{"compound": "Ge4Te3Se", "space_group": "P2/c", "system": "(010) surface, ending in 2 Te over 2 Ge", "method": "r2SCAN+rVV10", "azimuthally averaged tensile surface stress [N/m]": 0.4}